Computed values

Crystal	Space group	Functional	Remark	Result
K₃NaCr₂O₈	P3̄m1	DFT-PBEsol	-	cell volume (14 atoms) 219.8 Å³
SrGa2Te4	I-4	DFT-HSE06	-	cell volume 493.6 Å³; number of formula units Z 2; volume per atom 35.26 Å³
CsY₂TlTe₄	P6̄m2	WC	-	cell volume (Z = 1) 281.1 Å³; volume per atom 35.14 Å³
SnGeS₂	Cm	DFT (LDA)	-	cell volume 167.2 Å³; number of formula units Z 2; volume per atom 20.90 Å³
LaRuSn₂	Cmcm	DFT-r2SCAN	-	cell volume (16 atoms) 400.6 Å³; volume per atom 25.04 Å³
TiO2	P42/nmc	DFT-r2SCAN	-	cell volume 59.03 Å³; number of formula units Z 2
Ga₃AlP₂As₂	Cm	GFN1-xTB (tight binding)	-	cell volume 363.4 Å³; number of atoms in the cell 16
CdZn₃Sn₂O₈	R3̄m	PET-OMAD-S (machine-learned potential)	-	cell volume (hexagonal axes) 508.4 Å³; number of formula units Z 3
Sb₄SeSTe₄	Pm	PBE+D3(BJ)	-	cell volume 295.8 Å³; number of formula units Z 1
Pd₃CuO	Pm3̄m	PET-OMat-S (machine-learned potential)	-	cell volume (Z = 1) 71.07 Å³; volume per atom 14.21 Å³
La3SnN	Pm-3m	r2SCAN+rVV10	-	cell volume (5 atoms) 132.0 Å³
PbTiS₃	P4mm	DFT (LDA)	doubtful: it relaxed to a cell whose proportions differ from the given one's by over 8%	cell volume (Z = 1) 106.9 Å³
CsNaI₂	P4/nmm	DFT-HSE06	-	cell volume 393.8 Å³; number of atoms in the cell 8
BaO	P6₃/mmc	DFT-HSE06	-	cell volume (4 atoms) 98.72 Å³
Mn₉Co₂Pt	P3̄m1	DFT-PBEsol	-	cell volume (Z = 1) 128.2 Å³; volume per atom 10.68 Å³
Ra₂TeH₂	I4/mmm	DFT-PBEsol	-	cell volume 279.9 Å³; number of atoms in the cell 10
Ba₂NbSnO₆	P4/mmm	DFT (LDA)	-	cell volume (10 atoms) 137.9 Å³
rock-salt ScN	Fm3̄m	DFT (LDA)	-	cell volume (Z = 4) 86.45 Å³; volume per atom 10.81 Å³
PdAuSn₈	C222	PET-OMAD-S (machine-learned potential)	-	cell volume 482.6 Å³; number of atoms in the cell 20; volume per atom 24.13 Å³
BeB₂	Cmcm	DFT-r2SCAN	-	cell volume (12 atoms) 92.16 Å³
MoRe8	I4/mmm	DFT-HSE06	-	cell volume (18 atoms) 265.4 Å³
La₂In	Cmcm	DFT-r2SCAN	-	cell volume 380.8 Å³; number of atoms in the cell 12
HfIr₃	Pm3̄m	DFT-HSE06	-	cell volume (4 atoms) 60.74 Å³
Sn₂SF₂	P3̄m1	DFT-r2SCAN	-	cell volume (5 atoms) 99.40 Å³
Rh₁₀ZnCd	I4/mmm	DFT-r2SCAN	-	cell volume 338.8 Å³; number of formula units Z 2
Cu₃AsSe₄	P4̄3m	DFT-r2SCAN	-	cell volume (8 atoms) 171.7 Å³
Sc₄GaGeO	Cmcm	DFT-r2SCAN	-	cell volume 511.8 Å³; number of formula units Z 4
MnFeInGa	Pmmm	DFT-PBEsol	-	cell volume (4 atoms) 57.13 Å³; volume per atom 14.28 Å³
Li12Bi3Sb	Pm-3m	MACE-MPA-0 (machine-learned potential)	-	cell volume (16 atoms) 297.9 Å³
La₅Ga₂Ge₅	C2/m	DFT-r2SCAN	-	cell volume (24 atoms) 612.7 Å³
Na8CeSi6O18	R-3m	DFT-r2SCAN	-	cell volume (hexagonal axes, 99 atoms) 1264 Å³; volume per atom 12.77 Å³
Cs₂NaFeBr₆	Fm3̄m	DFT-HSE06	not the ground state	cell volume (Z = 4) 1340 Å³